Calculated properties

PbSb2Te4 (R-3m, No. 166) by vdW-DF3-opt2 → magnetic moment per formula unit 0.00 μB
Cr3VB8 (P6/mmm, No. 191) by DFT-HSE06 (remark: another spin order may be lower) → magnetic moment per formula unit 6.45 μB
Y2SnSe4 (R-3m) by r2SCAN+rVV10 → magnetic moment per formula unit 0.00 μB
ULi6O6 (R-3m, No. 166) by DFT-r2SCAN → magnetic moment per formula unit 0.00 μB
AlFe5VSi3 (R3m, No. 160) by DFT-r2SCAN → magnetic moment per formula unit 0.00 μB
Zr2PS2 (R-3m) by r2SCAN+rVV10 → magnetic moment per formula unit 0.00 μB
MnReO2Cl4 (I4/m) by r2SCAN+rVV10 → magnetic moment per formula unit 0.00 μB
BaTm2CuO5 (Pnma) by DFT-PBE (remark: in its own antiferromagnetic order; 4f moments left out) → magnetic moment per formula unit 0.00 μB